First-principles data

Q: What does r²SCAN give for tetragonal Sr<sub>2</sub>Cu<sub>3</sub>AgP<sub>4</sub> (P-4m2, no. 115)?
A: The unscreened free-carrier plasma energy ħω_p is 4.23 eV, the smallest eigenvalue of the unscreened plasma frequency tensor is 2.36 eV, the ħω of the lowest plasmon is 15.15 eV, the solar absorptivity of the opaque material is 51 %, the daylight transmittance of a 10 nm film is 62 % and the width of the hyperbolic frequency range is 0.20 eV.

Task: estimate the a dielectric-dependent hybrid+SOC result for the β-Al<sub>0.25</sub>In<sub>0.25</sub>Ga<sub>1.5</sub>O<sub>3</sub>/β-Ga<sub>1.5</sub>Al<sub>0.5</sub>O<sub>3</sub> heterojunction, (010) orientation, at the in-plane lattice constant of β-Al<sub>0.25</sub>In<sub>0.25</sub>Ga<sub>1.5</sub>O<sub>3</sub> (remark: this method failed a lab check: barrier for holes).
Answer: valence band lineup (β-Al0.25In0.25Ga1.5O3 measured from β-Ga1.5Al0.5O3) -0.078 eV

Q: What does r2SCAN+SOC give for holes in Ba2Ca2BiSbS (I4mm) (remark: The undoped crystal's own electrons and holes change the coefficient by 10 μV/K or more up to 10¹⁸ per cm³ at 600 K and up to 10¹⁹ at 900 K, and the second set's often at heavier doping and lower temperature too. Those values hang on the gap, and on giving electrons and holes the same relaxation time. r2SCAN usually makes a gap too narrow. HSE06 gives these bands a gap of 0.56 eV)?
A: The Seebeck coefficient at 900 K and a carrier concentration of 1e+18 cm⁻³ is 23 μV/K, the Seebeck coefficient at 900 K and a carrier concentration of 1e+19 cm⁻³ is 275 μV/K, the Seebeck coefficient at 900 K and a carrier concentration of 1e+20 cm⁻³ is 183 μV/K and the Seebeck coefficient at 900 K and a carrier concentration of 1e+21 cm⁻³ is 57 μV/K.

Q: What does r2SCAN with HSE06 band edges give for crystalline Zr3AlC4 on amorphous Al2O3 with 7 O/nm² between them (remark: a learned potential made the glass; doubtful)?
A: The p-type Schottky barrier height is 3.909 eV.

Task: estimate the r2SCAN+SOC result for Cu2HgSiSe2S2 (Fmm2) (remark: The undoped crystal's own electrons and holes change the coefficient by 10 μV/K or more up to 10¹⁸ per cm³ at 600 K and up to 10¹⁹ at 900 K, and the second set's often at heavier doping and lower temperature too. Those values, of which some even have their sign reversed, hang on the gap, and on giving electrons and holes the same relaxation time. r2SCAN usually makes a gap too narrow. HSE06 gives these bands a gap of 1.30 eV).
Answer: intrinsic c-axis thermopower at 300 K -584 μV/K, intrinsic c-axis thermopower at 600 K -273 μV/K and intrinsic c-axis thermopower at 900 K -169 μV/K

Q: What does r2SCAN with HSE06 band edges give for Hf<sub>2</sub>Si on a Si(110) substrate, with Ti segregated at the interface (remark: this method failed its lab check)?
A: The n-type Schottky barrier height is 0.29 eV and the p-type Schottky barrier height is 0.82 eV.

Task: estimate the rSCAN result for orthorhombic GeSi<sub>5</sub> (C222, no. 21).
Answer: harmonic average of the effective mass of holes over crystal directions 0.208 mₑ

Task: estimate the r²SCAN result for tetragonal HfTa<sub>4</sub>Ru<sub>5</sub> (P4/mmm, no. 123).
Answer: Hf 5d PDOS per atom integrated over occupied states 2.9, Hf 5d-band center vs. E<sub>F</sub> (occupied states) -3.24 eV, Ta 5d PDOS per atom integrated over occupied states 3.8, Ta 5d-band center vs. E<sub>F</sub> (occupied states) -3.60 eV, Ru 4d PDOS per atom integrated over occupied states 7.3 and Ru 4d-band center vs. E<sub>F</sub> (occupied states) -3.45 eV

Q: What does r2SCAN+U+rVV10 give for monoclinic CoSn<sub>2</sub>O<sub>2</sub>F<sub>3</sub> (Pc, no. 7)?
A: The volume is 14.5 Å³ per atom.

Task: estimate the spin-polarised G₀W₀@r2SCAN (with r2SCAN+U's spin-orbit coupling added) result for rhombohedral SrNi<sub>4</sub>O<sub>8</sub> (R-3m, no. 166) (start: r²SCAN).
Answer: CBM exchange splitting Δ<sub>ex</sub> (G₀W₀/r²SCAN + SOC) 0.00 eV and r2SCAN+G0W0+SOC separation between the conduction band edge and the lowest unoccupied d state 0.00 eV

Task: estimate the r2SCAN+U result for triclinic LiFeV(PO<sub>4</sub>)<sub>2</sub>F<sub>2</sub> (P1, no. 1).
Answer: E_above_hull 3 meV per atom and ρ 3.32 g/cc

Task: estimate the PBEsol result for rhombohedral La<sub>2</sub>RuSi(11-20) (R3m, no. 160) (film thickness 6.3 Å).
Answer: E<sub>vac</sub> − E<sub>F</sub> 3.09 eV

Task: estimate the r²SCAN result for tetragonal MgAu<sub>6</sub>Ge (I4/mmm, no. 139).
Answer: imaginary part of the interband dielectric function at 0.5 eV 74, imaginary part of the interband dielectric function at 0.75 eV 55, imaginary part of the interband dielectric function at 1 eV 54, imaginary part of the interband dielectric function at 1.25 eV 33, imaginary part of the interband dielectric function at 1.5 eV 22 and imaginary part of the interband dielectric function at 2 eV 15

Q: What does r²SCAN give for MgMnZn6 (Pmm2)?
A: The volume is 14.8 Å³ per atom.

Task: estimate the r²SCAN result for tetragonal Mg<sub>2</sub>Ni<sub>2</sub>AuZn<sub>5</sub> (P4/mbm, no. 127).
Answer: average Bader charge of Mg 1.58 e, average Bader charge of Ni -0.90 e, average Bader charge of Au -0.94 e and average Bader charge of Zn -0.08 e

Q: What does r²SCAN give for hexagonal Sc<sub>3</sub>ZrB<sub>8</sub> (P6/mmm, no. 191)?
A: The Sc 3d PDOS per atom integrated over occupied states is 1.8, the Sc 3d-band center vs. E<sub>F</sub> (occupied states) is -2.57 eV, the Zr 4d PDOS per atom integrated over occupied states is 2.9, the Zr 4d-band center vs. E<sub>F</sub> (occupied states) is -3.08 eV, the B 2p PDOS per atom integrated over occupied states is 2.6 and the B 2p-band center vs. E<sub>F</sub> (occupied states) is -3.73 eV.

Task: estimate the vdW-DF result for trigonal Hf<sub>2</sub>SnS<sub>4</sub>Se<sub>2</sub> (P-3m1, no. 164).
Answer: volume 25.9 Å³ per atom

Task: estimate the r2SCAN+rVV10 result for Ba8IrAg2 (C2/m).
Answer: ω<sub>p</sub> 1.36 eV, root mean square (RMS) electron velocity on the Fermi surface 2.39 ×10⁵ m/s, figure of merit ρ<sub>0λ</sub> 68.4 ×10⁻¹⁶ Ω m², minimum plasma energy ħω_p 1.28 eV, largest principal plasma frequency 1.41 eV and ρ × λ (best axis) 63.3 ×10⁻¹⁶ Ω m²

Q: What does r²SCAN give for orthorhombic YNiZn<sub>4</sub> (Pmma, no. 51)?
A: The ω<sub>p</sub> is 4.14 eV, the root mean square (RMS) electron velocity on the Fermi surface is 4.85 ×10⁵ m/s, the figure of merit ρ<sub>0λ</sub> is 15.1 ×10⁻¹⁶ Ω m², the minimum plasma energy ħω_p is 2.74 eV, the largest principal plasma frequency is 5.51 eV and the ρ × λ (best axis) is 9.09 ×10⁻¹⁶ Ω m².

Q: What does r2SCAN+rVV10 give for orthorhombic Ba<sub>2</sub>PtBi<sub>3</sub> (Fmmm, no. 69)?
A: The L* value is 73, the redness (a*) is -4, the colour coordinate b* is 2 and the chroma C* is 4.

Task: estimate the r2SCAN+U result for CrV2MoO6 (R3).
Answer: elastic stiffness C15 7.8 GPa

Q: What does SevenNet-0 (machine-learned potential) give for the (10-10) surface of Zr2Ni4ZnAl (P-3m1) (14.1 Å film)?
A: The specific surface energy is 2.07 J m-2.

Task: estimate the r²SCAN result for monoclinic Fe<sub>5</sub>C<sub>2</sub>(1 0 0) (C2/c, no. 15) (a half layer of Fe termination above Fe and C).
Answer: μ<sub>loc</sub> (topmost Fe atoms) 2.46 Bohr magnetons

Task: estimate the PBEsol+DMFT result for monoclinic Li<sub>2</sub>CrBr<sub>4</sub> (C2/m, no. 12) (+0.8% (010) biaxial strain).
Answer: largest long-lived d-shell local moment in the paramagnetic state 3.992 Bohr magnetons and largest instantaneous d-electron local moment 4.047 Bohr magnetons

Task: estimate the PBEsol result for monoclinic BaSb<sub>2</sub>P (C2/m, no. 12).
Answer: computed energy band gap 0.00 eV

Task: estimate the r2SCAN+rVV10 result for a film of ZnTe(110) on CdSnAs<sub>2</sub>(110).
Answer: work of separation per unit interface area 1.07 J m-2, distance between the closest film and substrate atoms 2.39 Å and interface dipole 0.03 eV

Task: estimate the r2SCAN+SOC result for electrons in the conduction band of monoclinic VAs<sub>2</sub> (C2/m, no. 12) (remark: The undoped crystal's own electrons and holes change the coefficient by 10 μV/K or more up to 10²⁰ per cm³ at 300 K, up to 10²¹ at 600 K and up to 10²¹ at 900 K, and the second set's often at heavier doping and lower temperature too. Those values hang on the overlap, and on giving electrons and holes the same relaxation time. r2SCAN can close a real gap. HSE06 gives these bands no gap).
Answer: Seebeck coefficient at 300 K and a carrier concentration of 1e+18 cm⁻³ -22 μV/K, Seebeck coefficient at 300 K and a carrier concentration of 1e+19 cm⁻³ -23 μV/K, Seebeck coefficient at 300 K and a carrier concentration of 1e+20 cm⁻³ -28 μV/K and Seebeck coefficient at 300 K and a carrier concentration of 1e+21 cm⁻³ -34 μV/K

Q: What does HSE06 give for tetragonal RbCl<sub>2</sub> (I4/mmm, no. 139) (+1.5% (110) biaxial strain)?
A: The volume is 39.8 Å³ per atom.

Task: estimate the r²SCAN result for BeCdSi2As4 (I-4) (remark: signs depend on the cell's orientation).
Answer: r63 Pockels coefficient 2.11 pm/V, r41 Pockels coefficient 2.02 pm/V, r51 Pockels coefficient 0.24 pm/V and r13 Pockels coefficient 0.23 pm/V

Task: estimate the r2SCAN+rVV10 result for rhombohedral TlErSe<sub>2</sub> (R-3m, no. 166).
Answer: Tl 6s PDOS per atom integrated over occupied states 1.9, thallium 6s band centre (filled states only, valence band top at zero) -5.05 eV, Tl 6p PDOS per atom integrated over occupied states 0.9, Er 5d PDOS per atom integrated over occupied states 1.8, Se 4p PDOS per atom integrated over occupied states 4.6 and selenium 4p band centre (filled states only, valence band top at zero) -2.79 eV

Q: What does r²SCAN give for hexagonal Ba<sub>3</sub>MgAu<sub>5</sub> (P6<sub>3</sub>/mcm, no. 193)?
A: The ρ is 9.19 g/cc, the signed distance to the hull of all other phases (positive above) is 87 meV per atom, the E<sub>coh</sub> is 3.46 eV per atom and the density of states at the Fermi energy is 0.37 per eV per atom.

Task: estimate the PBEsol result for W2TiSiC4 (P3m1).
Answer: volume 12.1 Å³ per atom